Simulation summary

crystal & symmetry & case & functional & remark & result \\
\hline
LaTmO3 & Pnma & La vacancy & r²SCAN with HSE06 band edges & - & ZPL (e⁻ capture at q = -2) 4.92 eV; reorganization energy for electron capture by the q = -2 defect 1.20 eV; mean phonon energy of the q → q − 1 electron-capture transition with q = -2 42 meV; lower bound on the HR factor for electron capture at charge -2 28.5; classical CC-diagram barrier to nonradiative electron trapping by a defect of charge -2 2.87 eV; peak emission energy E$_{em}$ for electron capture at charge -2 (if radiative) 3.71 eV \\
monoclinic zirconium trisulfide & No. 11 & N$_{S}$, site multiplicity 2, Wyckoff letter e, coordinates 0.63 0.25 0.83 & r²SCAN+rVV10 with HSE06 band edges & - & ZPL position for hole capture by a center of charge -1 1.25 eV; reorganization energy for hole capture by the q = -1 defect 0.47 eV; average phonon energy for hole capture in charge state -1 41 meV; lower-bound estimate of the Huang–Rhys parameter S for hole trapping in charge state -1 11.4; classical energy barrier for hole capture by multiphonon emission at charge -1 0.33 eV; vertical emission energy for radiative hole capture by the -1 state 0.79 eV \\
rhombohedral MgGeTe$_{2}$ & No. 166 & magnesium-site vanadium & r²SCAN+rVV10 with HSE06 band edges & - & ZPL (e⁻ capture at q = +1) 0.45 eV; reorganization energy for electron capture by the q = +1 defect 0.13 eV; peak emission energy E$_{em}$ for electron capture at charge +1 (if radiative) 0.32 eV; full width at half maximum of the emission band at room temperature for electron capture at charge +1 0.19 eV \\
chalcopyrite silver gallium sulfide & No. 122 & Ga$_{S}$ & HSE06 & further charges may be stable & ZPL position for hole capture by a center of charge 0 1.33 eV; reorganization energy for hole capture by the q = 0 defect 0.35 eV; average phonon energy for hole capture in charge state 0 23 meV; lower-bound estimate of the Huang–Rhys parameter S for hole trapping in charge state 0 15.3; classical energy barrier for hole capture by multiphonon emission at charge 0 0.69 eV; vertical emission energy for radiative hole capture by the 0 state 0.98 eV \\
monoclinic indium antimonate & No. 14 & Vac$_{O}$, site multiplicity 4, Wyckoff letter e, coordinates 0.17 0.17 0.37 & r²SCAN with HSE06 band edges & further charges may be stable & ZPL position for hole capture by a center of charge +1 1.97 eV; reorganization energy for hole capture by the q = +1 defect 1.04 eV; average phonon energy for hole capture in charge state +1 49 meV; lower-bound estimate of the Huang–Rhys parameter S for hole trapping in charge state +1 21.1; classical energy barrier for hole capture by multiphonon emission at charge +1 0.21 eV; vertical emission energy for radiative hole capture by the +1 state 0.93 eV \\
SrCa(CO$_3$)$_2$ & Pmc2$_1$ & O self-interstitial (O$_{\mathrm{i}}$) & r²SCAN with HSE06 band edges & - & ZPL (e⁻ capture at q = -1) 4.10 eV; reorganization energy for electron capture by the q = -1 defect 1.53 eV; mean phonon energy of the q → q − 1 electron-capture transition with q = -1 78 meV; lower bound on the HR factor for electron capture at charge -1 19.6; classical CC-diagram barrier to nonradiative electron trapping by a defect of charge -1 1.08 eV; peak emission energy E$_{em}$ for electron capture at charge -1 (if radiative) 2.57 eV \\
orthorhombic calcium fluoride & No. 62 & Na$_{Ca}$ & r²SCAN with HSE06 band edges & further charges may be stable & ZPL (e⁻ capture at q = 0) 7.49 eV; reorganization energy for electron capture by the q = 0 defect 2.83 eV; mean phonon energy of the q → q − 1 electron-capture transition with q = 0 52 meV; lower bound on the HR factor for electron capture at charge 0 54.3; classical CC-diagram barrier to nonradiative electron trapping by a defect of charge 0 1.92 eV; peak emission energy E$_{em}$ for electron capture at charge 0 (if radiative) 4.66 eV \\
BaSr4Au2O8 & I4/mmm & Au vacancy & r²SCAN with HSE06 band edges & - & ZPL position for hole capture by a center of charge -1 1.51 eV \\
4H-silicon carbide & - & Nb$_{C}$, 2a site at (0, 0, 0.19) & r²SCAN with HSE06 band edges & - & ZPL (e⁻ capture at q = +2) 1.61 eV; peak emission energy E$_{em}$ for electron capture at charge +2 (if radiative) 1.50 eV \\
hexagonal boron nitride & - & B$_{i}$ & r²SCAN+rVV10 with HSE06 band edges & - & ZPL (e⁻ capture at q = +3) 3.45 eV; full width at half maximum of the emission band at room temperature for electron capture at charge +3 0.66 eV \\
orthorhombic ZnCd$_{2}$S$_{3}$ & No. 44 & Vac$_{Cd}$ & r²SCAN with HSE06 band edges & further charges may be stable & ZPL (e⁻ capture at q = -1) 1.18 eV; reorganization energy for electron capture by the q = -1 defect 0.51 eV; mean phonon energy of the q → q − 1 electron-capture transition with q = -1 19 meV; lower bound on the HR factor for electron capture at charge -1 26.2; classical CC-diagram barrier to nonradiative electron trapping by a defect of charge -1 0.22 eV; peak emission energy E$_{em}$ for electron capture at charge -1 (if radiative) 0.67 eV \\
rhombohedral ScInB$_{2}$O$_{6}$ & No. 148 & Vac$_{Sc}$ & r²SCAN with HSE06 band edges & - & ZPL (e⁻ capture at q = -2) 3.28 eV; reorganization energy for electron capture by the q = -2 defect 1.25 eV; mean phonon energy of the q → q − 1 electron-capture transition with q = -2 92 meV; lower bound on the HR factor for electron capture at charge -2 13.6; classical CC-diagram barrier to nonradiative electron trapping by a defect of charge -2 0.82 eV; peak emission energy E$_{em}$ for electron capture at charge -2 (if radiative) 2.03 eV \\
Sr5SeS4 & C2/m & N on Se's site & r²SCAN+rVV10 with HSE06 band edges & - & ZPL position for hole capture by a center of charge -1 1.68 eV; reorganization energy for hole capture by the q = -1 defect 0.76 eV; average phonon energy for hole capture in charge state -1 21 meV; lower-bound estimate of the Huang–Rhys parameter S for hole trapping in charge state -1 36.5; classical energy barrier for hole capture by multiphonon emission at charge -1 0.28 eV; vertical emission energy for radiative hole capture by the -1 state 0.92 eV \\
monoclinic NbAlBaO$_{5}$ & No. 15 & N$_{O}$, site multiplicity 4, Wyckoff letter e, coordinates 0 0.06 0.25 & r²SCAN with HSE06 band edges & - & ZPL (e⁻ capture at q = 0) 2.85 eV \\
rhombohedral WIn$_{6}$O$_{12}$ & No. 148 & W$_{In}$ & r²SCAN with HSE06 band edges & further charges may be stable & ZPL position for hole capture by a center of charge +2 2.88 eV; reorganization energy for hole capture by the q = +2 defect 0.92 eV; average phonon energy for hole capture in charge state +2 65 meV; vertical emission energy for radiative hole capture by the +2 state 1.96 eV; full width at half maximum of the emission band at room temperature for hole capture at charge +2 0.62 eV \\
tetragonal Al$_{2}$TeSe$_{2}$ & No. 109 & Te$_{Al}$ & r²SCAN+rVV10 with HSE06 band edges & further charges may be stable & ZPL (e⁻ capture at q = 0) 1.93 eV; reorganization energy for electron capture by the q = 0 defect 0.56 eV; mean phonon energy of the q → q − 1 electron-capture transition with q = 0 22 meV; lower bound on the HR factor for electron capture at charge 0 25.2; classical CC-diagram barrier to nonradiative electron trapping by a defect of charge 0 0.84 eV; peak emission energy E$_{em}$ for electron capture at charge 0 (if radiative) 1.37 eV \\
monoclinic RbBSe$_{3}$ & No. 14 & P$_{Se}$, site multiplicity 4, Wyckoff letter e, coordinates 0.44 0.68 0.68 & r²SCAN+rVV10 with HSE06 band edges & - & ZPL (e⁻ capture at q = 0) 1.64 eV; reorganization energy for electron capture by the q = 0 defect 1.03 eV; mean phonon energy of the q → q − 1 electron-capture transition with q = 0 20 meV; lower bound on the HR factor for electron capture at charge 0 50.9; classical CC-diagram barrier to nonradiative electron trapping by a defect of charge 0 0.09 eV; peak emission energy E$_{em}$ for electron capture at charge 0 (if radiative) 0.61 eV \\
orthorhombic Zn$_{2}$BaSi$_{2}$O$_{7}$ & No. 63 & Vac$_{Si}$ & r²SCAN with HSE06 band edges & - & ZPL (e⁻ capture at q = 0) 2.64 eV; classical CC-diagram barrier to nonradiative electron trapping by a defect of charge 0 0.03 eV \\
orthorhombic SnAg$_{2}$TeS$_{2}$ & No. 44 & F$_{Te}$ & r²SCAN+rVV10 with HSE06 band edges & - & ZPL (e⁻ capture at q = +1) 0.50 eV; reorganization energy for electron capture by the q = +1 defect 0.34 eV; mean phonon energy of the q → q − 1 electron-capture transition with q = +1 15 meV; lower bound on the HR factor for electron capture at charge +1 22.8; classical CC-diagram barrier to nonradiative electron trapping by a defect of charge +1 0.02 eV \\
Al4SiC4 & P63mc & Al vacancy, site 2b at 1/3 2/3 0.3 & r²SCAN with HSE06 band edges & further charges may be stable & ZPL position for hole capture by a center of charge -3 1.12 eV; reorganization energy for hole capture by the q = -3 defect 0.44 eV; classical energy barrier for hole capture by multiphonon emission at charge -3 0.27 eV; vertical emission energy for radiative hole capture by the -3 state 0.68 eV \\
rhombohedral InSc$_{3}$S$_{6}$ & No. 146 & In$_{Sc}$, 3a site at (0, 0, 0) & r²SCAN with HSE06 band edges & further charges may be stable & ZPL (e⁻ capture at q = +4) 1.85 eV; reorganization energy for electron capture by the q = +4 defect 1.06 eV; mean phonon energy of the q → q − 1 electron-capture transition with q = +4 18 meV; lower bound on the HR factor for electron capture at charge +4 57.9; classical CC-diagram barrier to nonradiative electron trapping by a defect of charge +4 0.14 eV; peak emission energy E$_{em}$ for electron capture at charge +4 (if radiative) 0.78 eV \\
t-zirconia & - & Na$_{i}$ & r²SCAN with HSE06 band edges & further charges may be stable & ZPL position for hole capture by a center of charge 0 5.24 eV; average phonon energy for hole capture in charge state 0 71 meV; vertical emission energy for radiative hole capture by the 0 state 4.57 eV \\
CaGaO(BO3) & Ccc2 & Ga on Ca's site & r²SCAN with HSE06 band edges & - & ZPL position for hole capture by a center of charge -1 3.85 eV; reorganization energy for hole capture by the q = -1 defect 1.57 eV; average phonon energy for hole capture in charge state -1 52 meV; classical energy barrier for hole capture by multiphonon emission at charge -1 0.83 eV; vertical emission energy for radiative hole capture by the -1 state 2.28 eV; full width at half maximum of the emission band at room temperature for hole capture at charge -1 0.77 eV \\
tetragonal AlInCu$_{2}$S$_{4}$ & No. 121 & Cr$_{Cu}$ & r²SCAN with HSE06 band edges & - & ZPL position for hole capture by a center of charge 0 1.06 eV; reorganization energy for hole capture by the q = 0 defect 0.15 eV; vertical emission energy for radiative hole capture by the 0 state 0.92 eV; full width at half maximum of the emission band at room temperature for hole capture at charge 0 0.20 eV \\